Simulation summary

Mg₂Ba₂GeSi in #99 by r2SCAN → bulk modulus K 36 GPa
α-GeTe in R3m by r2SCAN → net magnetic moment μ 0.0 Bohr magnetons per atom
ZnIn2O4 in Pnma, at 300 K by r2SCAN → 100 × F_cubic/F_harmonic at classical thermal displacements 17, percent 4-phonon contribution to τ⁻¹ of heat-carrying phonons 6, off-diagonal contribution to lattice thermal conductivity in percent 7
ordered In₀.₁₂₅Ga₀.₈₇₅N in #8 by r2SCAN → density 6.26 g/cm^3, decomposition energy ΔEd (compound minus competing phases) 30 meV atom⁻¹, atomisation energy per atom 4.34 eV/atom
wurtzite mercuric sulfide in #186 by r2SCAN+rVV10 → calculated E_gap 0.0 eV; vs experiment: HgS (P3121): band gap = 2.0 eV (red form)
Ga₄Ir₅Ru in #123 by r2SCAN → average net Bader charge per Ru atom 0.34 e, average net Bader charge per Ir atom -0.74 e, average net Bader charge per Ga atom 0.84 e
Sr2SiO4 in I4/mmm by PET-OMat-S (machine-learned potential) → shear modulus (VRH average) 80.24 GPa, VRH-averaged elastic modulus E 198.2 GPa, stiffness matrix element C11 207.8 GPa, stiffness matrix element C12 82.35 GPa, stiffness matrix element C13 82.09 GPa, stiffness matrix element C33 214.1 GPa
Ir₅Mg₂B₂As in #127 by r2SCAN → mean atomic volume 13 Å³ per atom